crystal  symmetry  case  method  remark  result
cubic BiK3  -  -  r2SCAN+rVV10  -  number of electrons in occupied 3p states per K atom 6.0; normalized first moment of the occupied K 3p projected density of states about the VBM -14.91 eV; number of electrons in occupied 6s states per Bi atom 1.8; normalized first moment of the occupied Bi 6s projected density of states about the VBM -8.95 eV; number of electrons in occupied 6p states per Bi atom 4.7; normalized first moment of the occupied Bi 6p projected density of states about the VBM -0.36 eV
ZnCrSnF6  Cc  -  r2SCAN+U  -  net spin moment 0.44 Bohr magnetons per atom
C3N6Sc2  R-3c, rhombohedral  at 10 GPa  hybrid DFT (HSE06)  -  average volume per atom 12.0 Å³/atom
cubic F6MnZr  -  +1% biaxial strain in the (001) plane, other dimensions held  PET-OMat-S (machine-learned potential)  without LO-TO splitting  highest-frequency Γ mode without LO–TO splitting 604 cm^-1
a-Ga24Sb18Se58  -  -  r2SCAN+rVV10  a learned potential made the glass  mass density ρm 4.946 g cm⁻³; Young's modulus 26.8 GPa; average atomic coordination 2.95; average bond distance 2.520 Å; formation energy per atom -0.429 eV atom⁻¹
LaSbSe  C2/m, monoclinic  -  r2SCAN+rVV10  -  net spin moment 0.00 Bohr magnetons per atom
Mg3AuN (magnesium gold nitride)  Pm-3m, cubic  Se_N defect, 1 in 8  DFT-PBEsol  -  DOS within ~0.4 eV of EF 0.317 states/eV per atom
AgPS4Zn  Pna21, orthorhombic  Zn_Ag defect  hybrid DFT (HSE06)  -  ε(+1/−1) − Ev 2.53 eV; Ec − ε(+1/−1) 0.86 eV; ε(−1/−3) − Ev 3.32 eV; Ec − ε(−1/−3) 0.07 eV